Cs2U2ZrSe6 (C2/m, #12) by r²SCAN+rVV10 -> mean net atomic charge of Cs from Bader analysis 0.80 e, mean net atomic charge of U from Bader analysis 1.85 e, mean net atomic charge of Zr from Bader analysis 1.98 e, mean net atomic charge of Se from Bader analysis -1.21 e
Pd5SbP (P4/mmm, #123) by r²SCAN -> unscreened plasma frequency 4.57 eV, vF,rms 4.45 ×10⁵ m/s, ρ0 × λ 12.7 ×10⁻¹⁶ Ω m²
ZnMg5Se4Te2 (P3m1, #156) by PET-OMat-S (machine-learned potential) -> mean atomic volume 28.7 A^3/atom
Cu3TaSe4 (100) [P-43m]/SrO2 (001) [I4/mmm] interface by r²SCAN+rVV10 -> shortest interfacial contact distance 1.91 Å
C12H8O10P2W2 (P-1) by r²SCAN+rVV10 -> n-type DOS effective mass 5.5 m_e, CB effective density of states at 300 K 3.2e+20 per cm³, energy separation between the two lowest conduction bands 0.03 eV, hole effective mass mp* 3.7 m_e, hole density-of-states effective mass 5.8 m_e, NV (300 K) 3.5e+20 per cm³
Zn3GaRhO6 (R3m, #160) by r²SCAN (remark: signs depend on the cell's orientation) -> SHG coefficient d31 2.65 pm/V, SHG coefficient d22 0.60 pm/V, SHG coefficient d33 -0.01 pm/V
ordered In0.4Al0.6P0.2As0.8 (Imm2, #44), +2% isotropic strain within the (001) plane by PBEsol (remark: doubtful) -> mean high-frequency relative permittivity 11.28, long-wavelength refractive index n∞ averaged over polarisation directions 3.359
polar orthorhombic ZrO2, P replacing O, on the 4a site, fractional coordinates 0.13, 0.43, 0.36 by r²SCAN with HSE06 band edges (remark: further charges may be stable) -> emission bandwidth at 300 K for hole capture by a center of charge -1 0.60 eV
C4H4Li2O6 (Cc) by r²SCAN+rVV10 and r²SCAN (remark: signs depend on the cell's orientation) -> piezoelectric constant d11 4.7 pC/N, piezoelectric constant d12 1.0 pC/N, piezoelectric constant d13 -1.5 pC/N, piezoelectric constant d15 -2.3 pC/N, piezoelectric constant d24 -4.0 pC/N, piezoelectric constant d26 5.2 pC/N
Sc7Si3 (P4/mmm) by r²SCAN (remark: the magnetic order is undecided) -> max. atomic moment 0.33 Bohr magnetons, μ0M 0.03 T, modulus of the electron spin polarization P(EF) 26 %, energy change from FM to the most stable non-FM ordering -2 meV per magnetic atom
ZrPd2 (I4/mmm, #139) by MACE-MPA-0 (machine-learned potential) -> mean atomic volume 17.8 A^3/atom
CsBiSnSe4 (P2_1/m, #11) by r²SCAN+rVV10 -> formation energy -0.70 eV per atom